Calculated properties

monoclinic nickel vanadium sulfide (Ni2VS3) (P21/m) | r²SCAN+rVV10 | shear modulus 26.4 GPa | Young's modulus 65.9 GPa | Poisson ratio 0.25 | density 4.55 g/cm³ | hydrostatic bulk modulus 35.2 GPa | universal anisotropy index 5.5
triclinic MgMnB2O5 (P-1) | r²SCAN+U | vibrational free energy (50 K) 101 meV/atom | vibrational free energy (100 K) 100 meV/atom | vibrational free energy (200 K) 94 meV/atom | vibrational free energy (298 K) 82 meV/atom | vibrational free energy (600 K) 15 meV/atom | vibrational free energy (1000 K) -124 meV/atom
orthorhombic Y2CrSbO7 (Imma) | r²SCAN+U | volume 12.0 Å³ per atom
Rb2PaPo3 (C2/m) | r²SCAN+rVV10 | electron mass (at 6° from a) 15 m_e | electron mass (along b) 23 m_e | electron mass (at 6° from the normal to the ab plane) 38 m_e